At the r2SCAN meta-GGA level, ZnNiCo₂N (P4/mmm) shows a unit cell volume of 52.02 Å³, a number of formula units Z of 1 and a volume per atom of 10.40 Å³.
At the r2SCAN+U level, BaMnTaO5 (Pnma) shows a volume of the conventional unit cell of 445.1 Å³ and a number of atoms in the cell of 32.
At the GFN1-xTB (tight binding) level, Nb₂S (P4/nmm) (remark: doubtful: it relaxed to a cell whose proportions differ from the given one's by over 8%) shows a conventional cell volume of 101.4 Å³ and a number of formula units Z of 2.
At the DFT-LDA level, Ni₄Pt (I4/mmm) shows a volume of the conventional unit cell (Z = 2) of 111.2 Å³.
At the r2SCAN meta-GGA level, PdNbGe (I4mm) shows a volume of the conventional unit cell (Z = 2) of 94.71 Å³.
According to SevenNet-0 (machine-learned potential), Mg₆As₂BiSb (Fmm2) has a volume of the unit cell of 1088 Å³ and a number of atoms in the cell of 40.
At the SevenNet-l3i5 (machine-learned potential) level, Pb₃F₄Br₂ (P3̄m1) shows a unit cell volume (Z = 1) of 232.5 Å³.
At the r2SCAN+D3(BJ) level, HgAg₂SiSTe₃ (Cm) shows a unit cell volume of 455.9 Å³, a number of atoms in the cell of 16 and a volume per atom of 28.49 Å³.
According to WC, Sc3Al2As3Se3 (Pmm2) has a volume of the unit cell of 299.7 Å³, a number of formula units Z of 1 and a volume per atom of 27.24 Å³.
According to PET-MAD-S 1.6 (machine-learned potential), SnAs₂Se₄ (I4̄m2) has a volume of the conventional unit cell (Z = 2) of 341.7 Å³.
According to MEAM (force field), NiCoFe (P3m1) has a cell volume V (3 atoms) of 33.90 Å³.
According to r2SCAN meta-GGA, AlB₂N₃ (Cc) has a cell volume V of 214.1 Å³, a number of atoms in the cell of 24 and a volume per atom of 8.922 Å³.
According to r2SCAN meta-GGA, TaTiN₂ (P4/mmm) has a unit cell volume (Z = 1) of 40.36 Å³.
At the r2SCAN meta-GGA level, AlGaCu (F4̄3m) shows a conventional cell volume (Z = 4) of 187.0 Å³.
According to DFT (PBEsol), Pd₅Pt₂ (C2/m) has a unit-cell volume (Z = 2) of 205.1 Å³.
At the DFT-LDA level, 1T-TaS₂ shows a conventional cell volume of 53.52 Å³ and a number of formula units Z of 1.